DFT results

zincblende aluminum monophosphide [F-43m, cubic] / LDA (VWN) / CBM effective mass: 0.32 m_0
SrAlSiH [P3m1, trigonal] / HSE06 hybrid DFT / calculated minimum vertical gap between the valence and conduction bands: 1.75 eV / density ρ: 3.14 g/cm^3 / decomposition energy (negative if stable): -55 meV atom⁻¹